Computed values

With PBE, we obtain for bismuth bromide (BiBr3) (Imma, #74) a mass density of 3.51 g/cc, an E_compound − E_competing phases of 60 meV per atom and a cohesive energy of 2.38 eV/atom. In the lab, BiBr3 (P21/c) shows a density of 5720 kg/m³, or 5.72 g/cm³ (298 K) and a cohesive energy of 1.96 eV per atom (heats of formation).

Calculations on SnCo2Mg (Fm-3m, #225) with PBE yield a volume of 14.3 Å³/atom.

Calculations on boron-doped diamond (C) with [B] = 10^19 cm⁻³ grown at 1700 °C with VASP (PBEsol) (remark: in holes, at the solubility limit) yield a log10 of the doping limit per cubic centimeter of 20.32.

Calculations on SnGaSrH (P3m1, #156) with r²SCAN yield a softest optical mode frequency at q = 0 (negative if unstable) of 103.0 1/cm.

With r²SCAN+U, we obtain for MnNiTeO6 (P312, #149) a mass density of 6.16 g/cc and a DOS at the Fermi level of 0.015 per eV per atom.

Calculations on CsTi2ICl4 (C2/m) with r²SCAN+U+rVV10 yield a calculated minimum vertical gap between the valence and conduction bands of 2.21 eV.

Calculations on GaMgCl3 (Pm-3m, #221) (gap: G0W0) with the Bethe-Salpeter equation (on r²SCAN's bands, from G0W0's gap) yield a calculated E_opt (lowest bright exciton, QP gap from G0W0) of 5.81 eV.

With r²SCAN, we obtain for barium magnesium fluoride (BaMgF4) (Cmc2_1, #36) a highest piezoelectric coupling k² for thickness-longitudinal vibration of 5.5 %, a piezoelectric charge coefficient d33 along the direction of its maximum of 9.0 pC/N, a maximum longitudinal piezoelectric stress coefficient of 0.66 C/m², a maximum effective transverse piezoelectric coefficient e31,f of 0.82 C/m², a maximum longitudinal piezoelectric voltage coefficient of 113.0 mV m/N and a maximum piezoelectric energy-harvesting FOM (e31,f)²/(ε_0ε_r) of 5.7 GPa.

Calculations on TlNaCl3 (Fm-3m, #225) with LDA yield a softest optical mode frequency at q = 0 (negative if unstable) of -98.21 1/cm.

With r²SCAN, we obtain for Ac3Al3O9H (P1) (no spin) a mass density of 8.47 g/cc, a cohesive energy of 6.20 eV/atom and a DOS at the Fermi level of 0.095 per eV per atom.

Calculations on gallium nitride (GaN) ((0001) in-plane biaxial strain of -2.25%) with PBEsol yield a strain energy per atom of 16.33 meV per atom and a half-trace of the in-plane stress tensor (compression negative) of -10.46 GPa.

Calculations on Li2YBS4 (I-42m) with r²SCAN yield a mass density of 3.00 g/cc, an E_compound − E_competing phases of 71 meV per atom and a cohesive energy of 4.61 eV/atom.

Calculations on Mg3N (P63/mmc) with PBE yield a volume of 17.5 Å³/atom.

With r²SCAN+D4, we obtain for Pt2Ti (I4/mmm, #139) (remark: the magnetic order is undecided) a highest magnetic moment on any atom of 0.52 μ_B, a volume magnetization μ0M of 0.16 T, a spin polarization ratio at the Fermi energy (absolute value) of 25 % and an energy gain of the FM state over the most stable alternative spin configuration of 0.0 meV per magnetic atom.

With r²SCAN with independent particles and HSE06's gap, at long wavelengths, we obtain for silver titanate (Ag2TiO3) (C2/m, #12) an independent-particle birefringence Δn in the long-wavelength limit of 0.034 and an independent-particle refractive index in the long-wavelength limit of 2.44.

With r²SCAN+rVV10, we obtain for TcNbPbKO6 (F-43m, #216) a mass density of 7.03 g/cc, an E_compound − E_competing phases of 0 meV per atom and a cohesive energy of 5.65 eV/atom.

Calculations on AgHfS2 (R3m) with PBE yield a formation energy per atom of -0.92 eV/atom.

Calculations on ordered AlP0.5Sb0.5 (P-4m2, #115) (at 2 GPa) with PBEsol yield a softest optical mode frequency at q = 0 (negative if unstable) of 83.47 1/cm, a lattice thermal conductivity at 300 K, averaged over x, y and z of 30.60 W/m·K, a lattice thermal conductivity κ⊥ (normal to c) at 300 K of 34.13 W/m·K, a c-axis κ_lat at 300 K of 23.54 W/m·K and an average κL at 300 K (isotopically pure) of 31.21 W/m·K.

With linear response in PBEsol, we obtain for AlHfPt2 (P6_3/mmc, #194) a λep of 0.35.

Calculations on pyrite-type palladium diantimonide with PBEsol yield a mass density of 8.616 g/cc, an average nearest-neighbor distance of 2.674 Å, a lattice parameter a of 6.461 Å and a mean bond length between the Pd site and its 6 nearest neighbours of 2.674 Å. As measured, it has a density of 8.625 g/cm³ (pyrite, 298 K) and a = 6.44 Å (C2 (pyrite type)).

Calculations on InBi2O3I3 (Pmmn, #59) with HSE06 yield a calculated minimum vertical gap between the valence and conduction bands of 2.26 eV.

Calculations on CuNi5Mg2B (I4mm, #107) with r²SCAN yield a mass density of 6.78 g/cc, an E_compound − E_competing phases of 6 meV per atom, a cohesive energy of 4.31 eV/atom and a DOS at the Fermi level of 0.13 per eV per atom.

With r²SCAN, we obtain for C3N (P6/mmm, #191) a mass density of 2.30 g/cc, a cohesive energy of 6.67 eV/atom and a DOS at the Fermi level of 0.071 per eV per atom.

With r²SCAN+rVV10, we obtain for GaBF4 (Pbcn, #60) a magnetization M of 0.00 μB/atom.